Simulation summary

PbZrO3 in Pbam by HSE06 => computed E$_g$ 3.9 eV
SnGeSi$_6$ in P$\bar{4}$2m, tetragonal, (001) biaxial strain, ε = -2.4% by HSE06 => computed E$_g$ 0.4 eV
SiI2 in P63/m by HSE06 => computed E$_g$ 1.9 eV
MgPbSSe in P$\bar{6}$m2, hexagonal by SCAN => computed E$_g$ 1.0 eV
layered LiCoO2 in R-3m, on the r2SCAN+U structure by G0W0@r2SCAN => computed E$_g$ 2.9 eV
iron tetraphosphide (FeP$_4$) in C2/c, monoclinic by HSE06 => computed E$_g$ 1.6 eV; vs measured: FeP4 (monoclinic, P21/c): band gap = 0.32 eV (300 K, thermal gap, twice the resistivity activation energy, resistivity vs temperature)
Au$_2$Ga$_2$Te$_3$Se in C2, monoclinic, (001) biaxial strain, ε = -3.6% by N12 => computed E$_g$ 0.0 eV
CdAl$_4$P$_4$Te in R3m, rhombohedral, constrained to the CdAl$_4$P$_4$Se lattice by HSE06 => computed E$_g$ 0.7 eV
Co$_2$SbBr$_8$ in C2/m, monoclinic by HSE06 => computed E$_g$ 0.5 eV
4H-SiC in P63mc by HSE06 => computed E$_g$ 3.1 eV; vs measured: band gap = 3.23 eV (4H, approximate)
Zn$_2$Ga$_2$O$_5$ in R3m, rhombohedral, (10$\bar{1}$0) biaxial strain, ε = -1.5% by LDA => computed E$_g$ 1.2 eV
ZnBeSe$_2$ in I$\bar{4}$2d, tetragonal by DD-r2SCANH with spin-orbit coupling => computed E$_g$ 3.9 eV
Zn$_3$S$_2$Se in Cmc2$_1$, orthorhombic by GW (G0W0@r2SCAN) => computed E$_g$ 3.3 eV
C$_4$H$_5$N$_3$O$_2$ in P1, triclinic, at 3 gigapascals by HSE06+D3 => computed E$_g$ 3.0 eV
Ba3Ti2VO8 in P-3m1 by r2SCAN+U => computed E$_g$ 2.2 eV
CaMg$_2$Bi$_2$ in P$\bar{3}$m1, trigonal by PBE => computed E$_g$ 0.4 eV
LaPtIn$_3$ in I4mm, tetragonal by LDA => computed E$_g$ 0.0 eV
Pb$_3$Zn$_2$S$_5$ in I$\bar{4}$m2, tetragonal by HSE06 => computed E$_g$ 1.0 eV
Sc$_2$PtGa$_8$ in P4/mmm, tetragonal by r2SCAN => computed E$_g$ 0.0 eV
PbS3 in P21/m by GW (G0W0@r2SCAN) => computed E$_g$ 0.8 eV
CaRuAsF in P4/nmm, tetragonal, (100) surface, 6.0 Å thin film by r2SCAN => computed E$_g$ 0.0 eV
CsKSb$_2$SSe$_3$ in P1, triclinic by TASK => computed E$_g$ 2.6 eV
TiO2 in C2/m, start: r²SCAN by GW (G0W0@r2SCAN) => computed E$_g$ 4.0 eV; vs measured: TiO2 (anatase, I41/amd): band gap = 3.2 eV (bulk value)
Zr$_6$RhNi in Pm$\bar{3}$, cubic by r2SCAN => computed E$_g$ 0.0 eV
monoclinic CsH2O8P2Sc in P21/c, no. 14 by AM05 => computed E$_g$ 5.0 eV
BaSrPd$_2$Rh$_4$In$_8$ in P2/m, monoclinic by mBEEF => computed E$_g$ 0.0 eV
GaPaMoO$_6$ in P4$_2$nm, tetragonal by HSE06 => computed E$_g$ 1.7 eV
Pd3Cu in I4/mmm by r2SCAN => computed E$_g$ 0.0 eV
SrHf4(AsO4)6 in R-3 by HSE06 => computed E$_g$ 6.5 eV
Ba$_3$SiN$_3$H in Cmce, orthorhombic by r2SCAN => computed E$_g$ 1.7 eV
Y2Si9B36C in Cm by r2SCAN => computed E$_g$ 1.3 eV
CuGeAsS in R3m, rhombohedral by vdW-DF-cx => computed E$_g$ 0.0 eV